Simulation summary

Calculations on PdTe (space group P42/mmc) with r2SCAN yield a volume of the unit cell of 109.2 Å³ and a number of atoms in the cell of 4. Calculations on Ag2 S1 Se1 Te1 (space group Cm) with PET-OMat-S (machine-learned potential) yield a volume of the unit cell of 530.6 Å³ and a number of formula units Z of 4. Calculations on Al2 Cl4 Cr1 Mn1 O4 (space group Fmm2) with r2SCAN+rVV10 yield a volume of the unit cell of 735.9 Å³ and a number of formula units Z of 4. Calculations on As2 Co2 N1 Sr2 (space group C2/m) with r2SCAN yield a volume of the unit cell of 264.9 Å³, a number of atoms in the cell of 14 and a volume per atom of 18.92 Å³.